Simulation summary

r²SCAN gives La<sub>2</sub>Ba<sub>2</sub>O<sub>5</sub> (P2<sub>1</sub>/c) (biaxially strained by +0.75% in the (001) plane) a distance from lanthanum to the furthest atom in its first coordination sphere of 2.638 angstrom and an ε<sub>⊥</sub> (normal to the (001) plane) of -0.638 %.